DFT results

Q: What does DFT-HSE06 give for tetragonal Cs₂OsCl₅Br (space group #107) (remark: other calculations of this phase find no net moment)?
A: The net magnetic moment is 2.00 μB/formula unit.

Q: What does r2SCAN+rVV10 give for triclinic GeC₄F₃ (space group #1)?
A: The net magnetic moment is 0.00 μB/formula unit.

Task: estimate the PBE+U result for monoclinic Na₃CrF₇ (space group #8) (remark: another spin order may be lower).
Answer: net magnetic moment 2.00 μB/formula unit

Task: estimate the DFT-HSE06 result for Cr2Te3 (space group R-3).
Answer: net magnetic moment 6.06 μB/formula unit

Task: estimate the r2SCAN+rVV10 result for orthorhombic Hg₂Zn₃Se₅ (space group #44).
Answer: net magnetic moment 0.00 μB/formula unit

Task: estimate the DFT-r2SCAN result for orthorhombic Ta₂NbN₃S₃ (space group #59).
Answer: net magnetic moment 0.00 μB/formula unit

Q: What does DFT-r2SCAN give for cubic Ti₃MnCo₄ (space group #229)?
A: The net magnetic moment is 6.72 μB/formula unit.

Task: estimate the WC result for monoclinic Ag₄Ni₅ (space group #12) (remark: another spin order may be lower).
Answer: net magnetic moment 2.66 μB/formula unit

Task: estimate the HISS result for tetragonal NiPt₅Fe₂ (space group #139) (remark: another spin order may be lower).
Answer: net magnetic moment 10.21 μB/formula unit

Task: estimate the DFT-r2SCAN result for cubic Sc₄Hf₃Os₉ (space group #221).
Answer: net magnetic moment 0.00 μB/formula unit

Q: What does DFT-r2SCAN give for ErOCl (space group P4/nmm) (remark: doubtful: the cell isn't fully relaxed; another spin order may be lower)?
A: The net magnetic moment is 3.0 μB/formula unit.

Q: What does TM give for tetragonal MnNi₃Co₃Pt (space group #99) (remark: another spin order may be lower)?
A: The net magnetic moment is 10.71 μB/formula unit.

Task: estimate the SOGGA result for rhombohedral Fe₄Ni (space group #166).
Answer: net magnetic moment 11.02 μB/formula unit

Task: estimate the rev-vdW-DF2 result for monoclinic VPtSe₃Te (space group #6) (remark: another spin order may be lower).
Answer: net magnetic moment 0.92 μB/formula unit

Task: estimate the DFT (LDA) result for monoclinic Ca₃FeCu₂O₆ (space group #12) (remark: another spin order may be lower).
Answer: net magnetic moment 3.39 μB/formula unit

Task: estimate the DFT-PBE result for hexagonal Mn₃Co₃As₂P (space group #174) (remark: another spin order may be lower).
Answer: net magnetic moment 9.38 μB/formula unit